First-principles data

When AlTe2 [P-1] is calculated with r2SCAN+D3(BJ), the unit cell volume (6 atoms) is 198.5 Å³.
When strontium hydride fluoride (SrHF) [No. 129] is calculated with GAM, the cell volume is 102.5 Å³, the number of formula units Z is 2 and the volume per atom is 17.09 Å³.